crystal, symmetry, system, theory, result
La₂SiO₄Te, "Pbcm, no. 57", Ca replacing La, r²SCAN, room-temperature width of the acceptor's emission band 0.48 eV
LiMg₃InTeSe₄, "P1, no. 1", Sb replacing Te, "the study of a defect (r2SCAN+rVV10, along one configuration coordinate)", room-temperature width of the acceptor's emission band 0.38 eV; defect's Huang-Rhys factor 17.2